Simulation summary

r2SCAN shifted to the HSE06 gap run on Sm3TaO7 in Cmcm finished: static refractive index n(0) = 2.02, ion-clamped dielectric constant = 4.08, RI at 589 nm = 2.06, birefringence in the long-wavelength limit = 0.046, Δn(589 nm) = 0.052, Vd = 39
r2SCAN shifted to the HSE06 gap run on BaMoO3(SeO3) in #14 finished: static refractive index n(0) = 2.02, ion-clamped dielectric constant = 4.07, RI at 589 nm = 2.07, birefringence in the long-wavelength limit = 0.187, Δn(589 nm) = 0.208, Vd = 27
r2SCAN shifted to the HSE06 gap run on Rb2BaNpO5 in #71 finished: static refractive index n(0) = 1.84, ion-clamped dielectric constant = 3.40, RI at 589 nm = 1.88, birefringence in the long-wavelength limit = 0.055, Δn(589 nm) = 0.057, Vd = 35
r2SCAN+rVV10 shifted to the HSE06 gap run on C18H13BrN2O2 in Pc finished: static refractive index n(0) = 1.96, ion-clamped dielectric constant = 3.85, RI at 589 nm = 2.11, birefringence in the long-wavelength limit = 0.482, Δn(589 nm) = 0.681, Vd = 5.6
r2SCAN+rVV10 shifted to the HSE06 gap run on FrMgAuS2 in Cmme finished: static refractive index n(0) = 2.20, ion-clamped dielectric constant = 4.85, RI at 589 nm = 2.30, birefringence in the long-wavelength limit = 0.093, Δn(589 nm) = 0.110, Vd = 15
r2SCAN+rVV10 shifted to the HSE06 gap run on RbBiBeS3 in #11 finished: static refractive index n(0) = 2.40, ion-clamped dielectric constant = 5.74, RI at 589 nm = 2.57, birefringence in the long-wavelength limit = 0.274, Δn(589 nm) = 0.359, Vd = 10
r2SCAN shifted to the HSE06 gap run on Ag3SiP7 in #11 finished: static refractive index n(0) = 3.69, ion-clamped dielectric constant = 13.6, RI at 589 nm = 4.75, birefringence in the long-wavelength limit = 0.281, Δn(589 nm) = 0.836, direct optical absorption onset E_onset at 1 μm⁻¹ = 1.43 eV
r2SCAN shifted to the HSE06 gap run on LiScSi2O6 clinopyroxene in #14 finished: static refractive index n(0) = 1.67, ion-clamped dielectric constant = 2.80, RI at 589 nm = 1.69, birefringence in the long-wavelength limit = 0.010, Δn(589 nm) = 0.011, Vd = 65 [measured: LiScSi2O6 (spodumene type, C2/c): refractive index 1.71 (at 589 nm, middle principal value)]
r2SCAN+rVV10 shifted to the HSE06 gap run on C18H8Ag3N3O3 in C2/c finished: static refractive index n(0) = 1.98, ion-clamped dielectric constant = 3.93, RI at 589 nm = 2.10, birefringence in the long-wavelength limit = 0.513, Δn(589 nm) = 0.623, Vd = 9.9
r2SCAN+rVV10 shifted to the HSE06 gap run on KCdBr2F in #11 finished: static refractive index n(0) = 1.75, ion-clamped dielectric constant = 3.05, RI at 589 nm = 1.78, birefringence in the long-wavelength limit = 0.063, Δn(589 nm) = 0.071, Vd = 30
r2SCAN+rVV10 shifted to the HSE06 gap run on Cs4AgBr3 in #65 finished: static refractive index n(0) = 1.80, ion-clamped dielectric constant = 3.24, RI at 589 nm = 1.95, birefringence in the long-wavelength limit = 0.019, Δn(589 nm) = 0.085, direct optical absorption onset E_onset at 1 μm⁻¹ = 2.73 eV
r2SCAN+rVV10 shifted to the HSE06 gap run on C9H14F5PSe in #2 finished: static refractive index n(0) = 1.67, ion-clamped dielectric constant = 2.80, RI at 589 nm = 1.70, birefringence in the long-wavelength limit = 0.118, Δn(589 nm) = 0.133, Vd = 33